{"formula": "Lu6Al2O", "sg": "Fm-3m", "xc": "HSE03", "lowest q = 0 optical phonon frequency ν_opt (minus sign if imaginary) [cm⁻¹]": 35.06}
{"formula": "Li3Ga(BO3)2", "sg": "P-1", "xc": "DFT (r2SCAN)", "Bader volume averaged over Li sites [Å³]": 3.0, "Bader volume averaged over Ga sites [Å³]": 8.6, "Bader volume averaged over B sites [Å³]": 1.5, "Bader volume averaged over O sites [Å³]": 15.9}
{"formula": "Ca4MnTa3N8", "sg": "R-3m", "xc": "DFT (r2SCAN)", "electric field gradient V_zz at Mn [×10²¹ V/m²]": 2.60, "EFG asymmetry parameter η at the Mn site": 0.00, "abs(C_Q) for Mn [MHz]": 20.8, "highest ν_NQR(Mn) [MHz]": 6.24, "electric field gradient V_zz at Ta [×10²¹ V/m²]": 13.5, "EFG asymmetry parameter η at the Ta site": 0.06}
{"formula": "Hg3Zn5S7Se", "sg": "P3m1", "xc": "optB88-vdW", "volume [A^3/atom]": 22.4}
{"formula": "junction between β-Al0.75In0.5Ga0.75O3 and β-Al0.25In0.25Ga1.5O3, strained to β-Al0.25In0.25Ga1.5O3 (010)", "xc": "a dielectric-dependent hybrid+SOC", "remark": "this method failed a lab check: barrier for holes", "valence-band edge of β-Al0.75In0.5Ga0.75O3 above that of β-Al0.25In0.25Ga1.5O3 [eV]": 0.000}
{"formula": "Ag3AuGeSb3", "sg": "P4/mmm", "xc": "DFT-PBEsol", "DOS within ~0.4 eV of E_F [states/eV per atom]": 0.479}
{"formula": "YPt4In4", "sg": "P6_3/mmc", "xc": "DFT (r2SCAN)", "bulk modulus K [GPa]": 132}
{"formula": "CaMn2O2(PO4)2", "sg": "Fddd", "xc": "r2SCAN+U shifted to the HSE06 gap", "refractive index along the a axis at 589 nm": 2.47, "refractive index along the b axis at 589 nm": 2.54, "RI at 589 nm (along c)": 2.12}
{"formula": "α-diboron trioxide", "case": "initial structure: P3121", "xc": "DFT-PBEsol", "remark": "without LO-TO splitting", "maximum zone-center phonon frequency (no LO-TO splitting) [cm⁻¹]": 1452}
{"formula": "In2O(AsO4)", "sg": "P-1", "xc": "DFT (r2SCAN)", "energy above the ground-state hull [meV/atom]": 62, "energy of cohesion [eV per atom]": 4.34, "ρ [g cm⁻³]": 6.01}
{"formula": "CaOCl", "sg": "C2/m", "case": "two-dimensional crystal, 1L", "xc": "vdW-DF-C09", "energy of cleavage [J m-2]": 0.34}
{"formula": "AgCu3S2", "sg": "Ibam", "xc": "DFT (r2SCAN)", "dE_g/dP [meV/GPa]": -162, "calculated bandgap volume deformation potential α_V [eV]": 8.02, "calculated a_V (lowest direct gap) [eV]": 11.3, "bulk modulus under hydrostatic loading [GPa]": 49.5}
{"formula": "AcC2", "sg": "I4/mmm", "xc": "DFT (r2SCAN)", "CIE L*": 92, "colour parameter a*": -8, "CIE b*": 34, "C* value in CIELAB color space": 35}
{"formula": "K2PbPuCl8", "sg": "P2/m", "xc": "r2SCAN+U", "calculated direct gap E_g^dir [eV]": 0.61, "calculated E_g (with SOC) [eV]": 0.71}
{"formula": "Sr4Se3S", "sg": "R-3m", "case": "selenium interstitial", "xc": "hybrid DFT (HSE06)", "trap level E_t − E_v (+2/0) [eV]": 0.25, "trap depth E_c − E_t (+2/0) [eV]": 2.84}
{"formula": "LaIr2GaSi", "sg": "I4mm", "xc": "DFT (r2SCAN)", "worst-axis resistivity scaling figure of merit ρ_0 × λ [×10⁻¹⁶ Ω m²]": 23.9}
{"formula": "Sn2NiF6", "sg": "P-3", "case": "spins alternating (10-10) planes", "xc": "hybrid DFT (HSE06)", "remark": "doubtful: it includes the strain energy of another functional's geometry", "energy with respect to the ferromagnetically initialized state [meV per Ni atom]": 4.08}
{"formula": "MgCu4In", "sg": "F-43m", "xc": "DFT (r2SCAN)", "⟨v_F²⟩^(1/2) [×10⁶ m/s]": 0.77, "electron–phonon coupling-weighted log-average phonon energy ħω_log [meV]": 14, "Allen–Dynes root-mean-square phonon frequency ω_2 [meV]": 17, "λ⟨ω²⟩ [meV²]": 110, "phonon energy at which the cumulative electron-phonon coupling λ(ω) reaches half its total [meV]": 13, "phonon cutoff energy [meV]": 38}
{"formula": "La2Rh4AgSn3", "sg": "P-4m2", "xc": "DFT (r2SCAN)", "worst-axis resistivity scaling figure of merit ρ_0 × λ [×10⁻¹⁶ Ω m²]": 33.4}
{"formula": "Sr2Pt4ZnGa3", "sg": "P-4m2", "xc": "DFT (r2SCAN)", "abs(C_Q) for Zn [MHz]": 7.81, "highest ν_NQR(Zn) [MHz]": 2.34}
{"formula": "a-SiO2–BaO–MgO (59 mol% SiO2, 28 mol% BaO, 13 mol% MgO)", "xc": "r2SCAN+rVV10", "remark": "a learned potential made the glass", "Cahill-Pohl minimum thermal conductivity at room temperature [W/(m·K)]": 0.79, "high-temperature k_min from the Cahill model [W/(m·K)]": 0.86, "P-wave velocity V_P [km/s]": 4.55, "shear wave velocity [km/s]": 2.45}
{"formula": "IrAuZn2", "sg": "I4/mmm", "xc": "DFT (r2SCAN)", "calculated energy gap [eV]": 0.00}
{"formula": "Cs2LiGaF6", "sg": "P-3m1", "xc": "DFT (r2SCAN)", "ε_s": 7.6}
{"formula": "SrAuAl", "sg": "P2_13", "xc": "DFT (r2SCAN)", "phonon cutoff energy [meV]": 39}
{"formula": "CuAlCr4Te8", "sg": "F-43m", "case": "at 300 K", "xc": "r2SCAN+rVV10", "lattice thermal conductivity [W/(m·K)]": 9.1, "lattice thermal conductivity κ_pure of isotopically pure material [W/(m·K)]": 9.4, "κ_lat (grain size 100 nm) [W/(m·K)]": 3.9, "lattice thermal diffusivity [mm²/s]": 6.0, "volumetric heat capacity at constant volume [MJ/(m³ K)]": 1.52, "C_v-weighted anharmonic phonon linewidth as % of frequency": 0.82}
{"formula": "SrCaAu", "sg": "Pnma", "xc": "DFT (r2SCAN)", "Bader volume averaged over Sr sites [Å³]": 23.8, "Bader volume averaged over Ca sites [Å³]": 17.6, "Bader volume averaged over Au sites [Å³]": 53.3}
{"formula": "ScBi3Ru2O9", "sg": "C2/m", "case": "P = 10 GPa", "xc": "DFT (r2SCAN)", "DOS within ~0.4 eV of E_F [states/eV per atom]": 0.269, "spin polarization ratio near the Fermi energy [%]": -71.08, "max. atomic spin moment m_s [μB]": 0.736}
{"formula": "Cd4Zn3Te7", "sg": "R3m", "xc": "DFT (r2SCAN)", "calculated energy gap [eV]": 1.19}
{"formula": "ScMg2In5", "sg": "I4/mmm", "xc": "DFT (r2SCAN)", "E_form [eV per atom]": -0.20}
{"formula": "thallium pentaphosphide", "sg": "Pmc2_1", "xc": "DFT (r2SCAN)", "maximum clamped-film piezoelectric constant e_31,f [C/m2]": 0.25, "largest piezoelectric energy harvesting (PEH) figure of merit [GPa]": 0.5}
{"formula": "Ba2ScAsS5O", "sg": "I4mm", "xc": "DFT (r2SCAN)", "DOS within ~0.4 eV of E_F [states/eV per atom]": 0.423}
{"formula": "K2LiVAs2", "sg": "Ibam", "xc": "DFT (r2SCAN)", "Curie temperature (Tc) [K]": 239, "T_MFA [K]": 1380, "Weiss constant θ [K]": 1380, "energy width of the spin-wave spectrum [meV]": 843}